We ran r2SCAN meta-GGA on Ta5Rh4Pt (space group P4/mmm) and found that its distance to the convex hull is 27 meV per atom, its E_coh is 7.26 eV atom⁻¹, its electronic DOS g(EF) is 0.70 per eV per atom, its unrenormalised electronic heat capacity coefficient is 16.4 mJ/(mol K²), its volumetric mass density is 15.97 g/cm3 and its formation energy E_f calculated with spin–orbit coupling (SOC) is -0.539 eV atom⁻¹. When TiMn2B2 (space group I4/mmm) is calculated with r2SCAN meta-GGA, the distance to the convex hull is 213 meV per atom, the E_coh is 5.16 eV atom⁻¹, the electronic DOS g(EF) is 0.60 per eV per atom, the unrenormalised electronic heat capacity coefficient is 7.10 mJ/(mol K²) and the volumetric mass density is 5.91 g/cm3. When Sr2Ca6IrPt (space group Fm-3m) is calculated with r2SCAN meta-GGA, the distance to the convex hull is 52 meV per atom, the E_coh is 3.23 eV atom⁻¹, the electronic DOS g(EF) is 0.69 per eV per atom, the unrenormalised electronic heat capacity coefficient is 16.2 mJ/(mol K²), the volumetric mass density is 3.63 g/cm3 and the formation energy E_f calculated with spin–orbit coupling (SOC) is -0.317 eV atom⁻¹. When Sr2FeO4 (space group I4/mmm) is calculated with r2SCAN meta-GGA, the distance to the convex hull is 0.0 meV per atom, the E_coh is 5.33 eV atom⁻¹, the electronic DOS g(EF) is 0.11 per eV per atom, the unrenormalised electronic heat capacity coefficient is 1.82 mJ/(mol K²) and the volumetric mass density is 5.37 g/cm3. We ran r2SCAN meta-GGA on La4Mg (space group I4/mmm) and found that its distance to the convex hull is 0.0 meV per atom, its E_coh is 3.55 eV atom⁻¹, its electronic DOS g(EF) is 0.90 per eV per atom, its unrenormalised electronic heat capacity coefficient is 10.60 mJ/(mol K²) and its volumetric mass density is 5.38 g/cm3. We ran r2SCAN meta-GGA on Sc2HfTaC4 (space group P2/m) and found that its distance to the convex hull is 50 meV per atom, its E_coh is 7.39 eV atom⁻¹, its electronic DOS g(EF) is 0.31 per eV per atom, its unrenormalised electronic heat capacity coefficient is 5.76 mJ/(mol K²), its volumetric mass density is 8.51 g/cm3 and its formation energy E_f calculated with spin–orbit coupling (SOC) is -0.785 eV atom⁻¹. When GeSiTe3 (space group P-31m) is calculated with r2SCAN+rVV10, the distance to the convex hull is 10 meV per atom, the E_coh is 3.34 eV atom⁻¹, the electronic DOS g(EF) is 0.46 per eV per atom, the unrenormalised electronic heat capacity coefficient is 5.45 mJ/(mol K²), the volumetric mass density is 5.54 g/cm3 and the formation energy E_f calculated with spin–orbit coupling (SOC) is -0.064 eV atom⁻¹. When FeCoPd6 (space group P4/mmm) is calculated with r2SCAN meta-GGA, the distance to the convex hull is 36 meV per atom, the E_coh is 4.32 eV atom⁻¹, the electronic DOS g(EF) is 0.67 per eV per atom, the unrenormalised electronic heat capacity coefficient is 12.64 mJ/(mol K²) and the volumetric mass density is 10.91 g/cm3. When Mg3PdGa (space group Pmmn) is calculated with r2SCAN meta-GGA, the distance to the convex hull is 27 meV per atom, the E_coh is 2.81 eV atom⁻¹, the electronic DOS g(EF) is 0.33 per eV per atom, the unrenormalised electronic heat capacity coefficient is 3.90 mJ/(mol K²) and the volumetric mass density is 4.42 g/cm3. When Sc3Cu2Ge4 (space group C2/m) is calculated with r2SCAN meta-GGA, the distance to the convex hull is 39 meV per atom, the E_coh is 4.57 eV atom⁻¹, the electronic DOS g(EF) is 0.28 per eV per atom, the unrenormalised electronic heat capacity coefficient is 5.85 mJ/(mol K²) and the volumetric mass density is 5.99 g/cm3. We ran r2SCAN meta-GGA on Ti3Rh2Ir (space group P4/mmm) and found that its distance to the convex hull is 24 meV per atom, its E_coh is 6.19 eV atom⁻¹, its electronic DOS g(EF) is 0.72 per eV per atom, its unrenormalised electronic heat capacity coefficient is 10.20 mJ/(mol K²), its volumetric mass density is 10.14 g/cm3 and its formation energy E_f calculated with spin–orbit coupling (SOC) is -0.841 eV atom⁻¹. When BaIn8 (space group I4/mmm) is calculated with r2SCAN meta-GGA, the distance to the convex hull is 88 meV per atom, the E_coh is 2.56 eV atom⁻¹, the electronic DOS g(EF) is 0.42 per eV per atom, the unrenormalised electronic heat capacity coefficient is 8.82 mJ/(mol K²) and the volumetric mass density is 6.81 g/cm3. When PrCu4Al8 (space group I4/mmm) is calculated with r2SCAN meta-GGA, the distance to the convex hull is 1 meV per atom, the electronic DOS g(EF) is 0.24 per eV per atom, the unrenormalised electronic heat capacity coefficient is 7.3 mJ/(mol K²) and the volumetric mass density is 5.09 g/cm3. We ran r2SCAN meta-GGA on NbNi3Al2 (space group P4/mmm) and found that its distance to the convex hull is 25 meV per atom, its E_coh is 5.11 eV atom⁻¹, its electronic DOS g(EF) is 0.62 per eV per atom, its unrenormalised electronic heat capacity coefficient is 8.82 mJ/(mol K²) and its volumetric mass density is 7.16 g/cm3. When YMgZn2Ga2 (space group P-3m1) is calculated with r2SCAN meta-GGA, the distance to the convex hull is 15 meV per atom, the E_coh is 2.86 eV atom⁻¹, the electronic DOS g(EF) is 0.27 per eV per atom, the unrenormalised electronic heat capacity coefficient is 3.78 mJ/(mol K²) and the volumetric mass density is 5.77 g/cm3. When Mg14CrGa (space group P-6m2) is calculated with r2SCAN meta-GGA, the distance to the convex hull is 50 meV per atom, the E_coh is 1.87 eV atom⁻¹, the electronic DOS g(EF) is 0.37 per eV per atom, the unrenormalised electronic heat capacity coefficient is 14.1 mJ/(mol K²) and the volumetric mass density is 2.24 g/cm3. When La2RuIn (space group Cmcm) is calculated with r2SCAN meta-GGA, the distance to the convex hull is 74 meV per atom, the E_coh is 4.57 eV atom⁻¹, the electronic DOS g(EF) is 0.96 per eV per atom, the unrenormalised electronic heat capacity coefficient is 9.08 mJ/(mol K²) and the volumetric mass density is 7.10 g/cm3. We ran r2SCAN meta-GGA on Sc3Au4Si4 (space group Immm) and found that its distance to the convex hull is 51 meV per atom, its E_coh is 4.67 eV atom⁻¹, its electronic DOS g(EF) is 0.22 per eV per atom, its unrenormalised electronic heat capacity coefficient is 5.7 mJ/(mol K²), its volumetric mass density is 8.95 g/cm3 and its formation energy E_f calculated with spin–orbit coupling (SOC) is -0.651 eV atom⁻¹. When LaPt3 (space group R-3m) is calculated with r2SCAN meta-GGA, the distance to the convex hull is 8 meV per atom, the E_coh is 6.26 eV atom⁻¹, the electronic DOS g(EF) is 0.80 per eV per atom, the unrenormalised electronic heat capacity coefficient is 7.52 mJ/(mol K²), the volumetric mass density is 15.55 g/cm3 and the formation energy E_f calculated with spin–orbit coupling (SOC) is -0.987 eV atom⁻¹. When Ti6NiIn2 (space group P-62m) is calculated with r2SCAN meta-GGA, the distance to the convex hull is 37 meV per atom, the E_coh is 4.39 eV atom⁻¹, the electronic DOS g(EF) is 0.61 per eV per atom, the unrenormalised electronic heat capacity coefficient is 12.96 mJ/(mol K²) and the volumetric mass density is 5.98 g/cm3. We ran r2SCAN meta-GGA on CaRuPtSi2 (space group I-4m2) and found that its distance to the convex hull is 0.0 meV per atom, its E_coh is 5.63 eV atom⁻¹, its electronic DOS g(EF) is 0.28 per eV per atom, its unrenormalised electronic heat capacity coefficient is 3.35 mJ/(mol K²), its volumetric mass density is 7.73 g/cm3 and its formation energy E_f calculated with spin–orbit coupling (SOC) is -0.941 eV atom⁻¹. When Hf2ZnSi (space group P2_1/m) is calculated with r2SCAN meta-GGA, the distance to the convex hull is 39 meV per atom, the E_coh is 5.31 eV atom⁻¹, the electronic DOS g(EF) is 0.50 per eV per atom, the unrenormalised electronic heat capacity coefficient is 4.72 mJ/(mol K²), the volumetric mass density is 10.61 g/cm3 and the formation energy E_f calculated with spin–orbit coupling (SOC) is -0.596 eV atom⁻¹. We ran r2SCAN meta-GGA on Zn6GaAl12 (space group R-3) and found that its distance to the convex hull is 49 meV per atom, its E_coh is 2.83 eV atom⁻¹, its electronic DOS g(EF) is 0.33 per eV per atom, its unrenormalised electronic heat capacity coefficient is 14.8 mJ/(mol K²) and its volumetric mass density is 4.39 g/cm3. When La3Sc7Ir4 (space group C2/m) is calculated with r2SCAN meta-GGA, the distance to the convex hull is 100 meV per atom, the E_coh is 5.52 eV atom⁻¹, the electronic DOS g(EF) is 0.94 per eV per atom, the unrenormalised electronic heat capacity coefficient is 31.1 mJ/(mol K²), the volumetric mass density is 7.67 g/cm3 and the formation energy E_f calculated with spin–orbit coupling (SOC) is -0.624 eV atom⁻¹. We ran r2SCAN meta-GGA on Hf3Mn2Al (space group P4/mmm) and found that its distance to the convex hull is 114 meV per atom, its E_coh is 5.01 eV atom⁻¹, its electronic DOS g(EF) is 0.51 per eV per atom, its unrenormalised electronic heat capacity coefficient is 7.26 mJ/(mol K²), its volumetric mass density is 11.17 g/cm3 and its formation energy E_f calculated with spin–orbit coupling (SOC) is -0.165 eV atom⁻¹. When CaMgAuGa (space group Amm2) is calculated with r2SCAN meta-GGA, the distance to the convex hull is 65 meV per atom, the E_coh is 3.09 eV atom⁻¹, the electronic DOS g(EF) is 0.36 per eV per atom, the unrenormalised electronic heat capacity coefficient is 3.36 mJ/(mol K²), the volumetric mass density is 6.40 g/cm3 and the formation energy E_f calculated with spin–orbit coupling (SOC) is -0.598 eV atom⁻¹. When Tb2Al (space group Pnma) is calculated with r2SCAN meta-GGA, the distance to the convex hull is 0.0 meV per atom, the electronic DOS g(EF) is 0.77 per eV per atom, the unrenormalised electronic heat capacity coefficient is 5.46 mJ/(mol K²) and the volumetric mass density is 7.19 g/cm3. When MnNiAl2 (space group P4/mmm) is calculated with r2SCAN meta-GGA, the distance to the convex hull is 57 meV per atom, the E_coh is 4.21 eV atom⁻¹, the electronic DOS g(EF) is 0.48 per eV per atom, the unrenormalised electronic heat capacity coefficient is 4.48 mJ/(mol K²) and the volumetric mass density is 5.48 g/cm3. We ran r2SCAN+rVV10 on YSbSe (space group I4/mmm) and found that its distance to the convex hull is 16 meV per atom, its E_coh is 4.82 eV atom⁻¹, its electronic DOS g(EF) is 0.08 per eV per atom, its unrenormalised electronic heat capacity coefficient is 0.54 mJ/(mol K²), its volumetric mass density is 6.37 g/cm3 and its formation energy E_f calculated with spin–orbit coupling (SOC) is -1.538 eV atom⁻¹. We ran r2SCAN meta-GGA on Zr6GaTe (space group I4/mmm) and found that its distance to the convex hull is 117 meV per atom, its E_coh is 5.28 eV atom⁻¹, its electronic DOS g(EF) is 1.05 per eV per atom, its unrenormalised electronic heat capacity coefficient is 19.76 mJ/(mol K²), its volumetric mass density is 7.14 g/cm3 and its formation energy E_f calculated with spin–orbit coupling (SOC) is -0.369 eV atom⁻¹. When BaCu2SiTe4 (space group I222) is calculated with r2SCAN+rVV10, the distance to the convex hull is 84 meV per atom, the E_coh is 3.70 eV atom⁻¹, the electronic DOS g(EF) is 0.008 per eV per atom, the unrenormalised electronic heat capacity coefficient is 0.16 mJ/(mol K²), the volumetric mass density is 5.45 g/cm3 and the formation energy E_f calculated with spin–orbit coupling (SOC) is -0.530 eV atom⁻¹. When Nb2ZnIn (space group I4/mmm) is calculated with r2SCAN meta-GGA, the distance to the convex hull is 48 meV per atom, the E_coh is 4.29 eV atom⁻¹, the electronic DOS g(EF) is 0.35 per eV per atom, the unrenormalised electronic heat capacity coefficient is 3.32 mJ/(mol K²) and the volumetric mass density is 8.60 g/cm3.